First-principles data

We ran DFT (r2SCAN) on NaCaZnScSi₄O₁₂ (C2, monoclinic) and found that its energy above hull is 4 meV/atom, its cohesive energy is 6.09 eV/atom and its density is 3.54 g/cm³.